crystal	space group	method	result
Sc6PdTe2	P-62m, no. 189	r²SCAN	shear modulus G 35.8 GPa; Young's modulus E 93.1 GPa; Poisson ratio (ν) 0.30; mass density 5.24 g/cm^3; bulk modulus B 77.4 GPa; universal elastic anisotropy (AU) 0.79
Sc3Ge7	Cmmm	r²SCAN	shear modulus G 47 GPa; Young's modulus E 119 GPa